When VNiB (vanadium nickel boride) (Pnma) is calculated with r2SCAN, for its lowest face, the surface energy is 3.03 J/m² and the work function is 4.87 eV.